DFT results

[r2SCAN+rVV10] Bi2Au3Rb3 in #166: 6p-projected electron count per Bi site in the occupied bands = 4.1, bismuth 6p band centre (filled states only, valence band top at zero) = -1.63 eV
[r2SCAN+rVV10] Cu2MnTe3 in P21/m: 3d-projected electron count per Cu site in the occupied bands = 9.7, DOS-weighted average of E − EF over occupied Cu 3d states = -3.01 eV, 3d-projected electron count per Mn site in the occupied bands = 5.5, DOS-weighted average of E − EF over occupied Mn 3d states = -3.18 eV, 5s-projected electron count per Te site in the occupied bands = 1.9, DOS-weighted average of E − EF over occupied Te 5s states = -11.35 eV
[r2SCAN meta-GGA] Ta3Zr2Ge4 in #14: 4p-projected electron count per Ge site in the occupied bands = 2.9, DOS-weighted average of E − EF over occupied Ge 4p states = -4.13 eV
[r2SCAN+rVV10] Cu3K2FrAs2 in #166: 4p-projected electron count per As site in the occupied bands = 4.5, arsenic 4p band centre (filled states only, valence band top at zero) = -1.93 eV